Simulation summary

Q: What does r2SCAN meta-GGA give for TaGe (Pnma, orthorhombic)?
A: The volume of the unit cell is 132.6 Å³ and the number of atoms in the cell is 8.

Q: What does PBE+D3(BJ) give for Bi₂Sb₄Se₆Te₃ (C2/m, monoclinic)?
A: The unit-cell volume (Z = 2) is 857.8 Å³.

Q: What does LAK give for TiSi₂O₆ (P3̄1m, trigonal)?
A: The conventional cell volume (Z = 1) is 78.54 Å³.

Task: estimate the MEAM (force field) result for LiMg₂ (P3̄m1, trigonal).
Answer: unit cell volume (6 atoms) 134.1 Å³

Task: estimate the r²SCAN+rVV10 result for Rb2SnTe3 (P-1).
Answer: unit cell volume (Z = 2) 509.8 Å³ and volume per atom 42.48 Å³

Q: What does MACE-MPA-0 (machine-learned potential) give for Ba₄Te₃Se (Pm3̄m, cubic)?
A: The cell volume V (8 atoms) is 341.4 Å³ and the volume per atom is 42.68 Å³.

Task: estimate the r2SCAN meta-GGA result for YFe6Zn6 (Immm).
Answer: unit-cell volume (Z = 2) 370.8 Å³

Task: estimate the WC result for K2NiF4-type rubidium tetrafluorozincate.
Answer: volume of the unit cell 232.8 Å³ and number of atoms in the cell 14

Task: estimate the r2SCAN meta-GGA result for LiScCl₃ (Fddd, orthorhombic).
Answer: unit cell volume 1672 Å³ and number of atoms in the cell 80

Task: estimate the PET-OMAD-S (machine-learned potential) result for Re₃C (P6̄m2, hexagonal).
Answer: cell volume V (4 atoms) 48.77 Å³

Task: estimate the r²SCAN+rVV10 result for Ca₃HfBi₅ (P6₃/mcm, hexagonal).
Answer: unit cell volume (Z = 2) 519.1 Å³

Q: What does PBE+D3(BJ) give for CuSnO₂ (P4mm, tetragonal)?
A: The cell volume V is 60.21 Å³, the number of atoms in the cell is 4 and the volume per atom is 15.05 Å³.